Simulation summary

Crystal & Space group & Case & Method & Direction-averaged surface stress (tensile positive) [N/m] \\
\hline
Au4Ga3 & I4/mmm & (101) surface, ending in Au over Ga, Au and Ga & r2SCAN & 1.8 \\
thulium rhodium germanide (TmRhGe) & Pnma, no. 62 & (001) facet, top layer Tm, then Ge & r2SCAN & 1.4 \\
HgBeS2 & Pna21 & (010) surface, ending in S over HgBe & r2SCAN & 0.1 \\